compound; symmetry; case; functional; result
Cu₄Ni₃Ir; Cmm2; -; HISS; "DOS within ~0.2 eV of EF 0.246 states/eV per atom; near-EF spin polarization 1.66 %; largest local spin magnetic moment μ_spin 0.974 μB"
AlCdIr₂; P4/mmm; on the lattice of Ir2ZnAl; HSE06; DOS within ~0.2 eV of EF 0.193 states/eV per atom
In₄CuNi; P4/mmm; -; rev-vdW-DF2; DOS within ~0.2 eV of EF 0.355 states/eV per atom
SnZn₂Ca; Fm3̄m; -; HSE06; "DOS within ~0.2 eV of EF 0.206 states/eV per atom; Voigt–Reuss–Hill shear modulus 5.02 GPa; Young's modulus (Voigt–Reuss–Hill average) 14.50 GPa; c11 56.99 GPa; c12 38.24 GPa; c13 34.21 GPa"
CoCd₄; I4/m; +0.75% biaxial strain in the (001) plane; PBEsol; "DOS within ~0.2 eV of EF 0.480 states/eV per atom; total energy per atom referenced to zero strain 0.461 meV per atom; mean in-plane stress σ∥ (positive = tensile) 0.527 GPa"
rhenium ditelluride; P6₃/mmc; -; PBEsol; DOS within ~0.2 eV of EF 0.796 states/eV per atom
Ni₂UP₂; I4/mmm; -; r²SCAN; "DOS within ~0.2 eV of EF 0.734 states/eV per atom; near-EF spin polarization 43.17 %; largest local spin magnetic moment μ_spin 2.271 μB"
Co₅Cr; P4/mmm; -; r²SCAN; "DOS within ~0.2 eV of EF 0.816 states/eV per atom; near-EF spin polarization -24.55 %; largest local spin magnetic moment μ_spin 1.889 μB"
Al₄Pt₂Rh; R3̄m; (101̄1) surface plane, 10.8 Å film; HSE06; DOS within ~0.2 eV of EF 0.133 states/eV per atom
ScBe₅; P6/mmm; -; WC; DOS within ~0.2 eV of EF 0.279 states/eV per atom
W4Rh5Zn; P4/mmm; -; HSEsol; DOS within ~0.2 eV of EF 0.381 states/eV per atom
Zr3Hf3GeSi2; P-62m; -; LAK; DOS within ~0.2 eV of EF 0.439 states/eV per atom
SnWS₂Te₂; Cm; free-standing 2D crystal, 2 layers; HSE12s; DOS within ~0.2 eV of EF 0.301 states/eV per atom
AlCo₄Nb; F4̄3m; -; LDA; DOS within ~0.2 eV of EF 1.169 states/eV per atom
AgLaSi; I4₁md; +2.4% biaxial strain in the (001) plane; optB86b-vdW; DOS within ~0.2 eV of EF 0.809 states/eV per atom
PtCo4; I4/m; -; LDA; "DOS within ~0.2 eV of EF 1.089 states/eV per atom; near-EF spin polarization -68.20 %; largest local spin magnetic moment μ_spin 1.706 μB"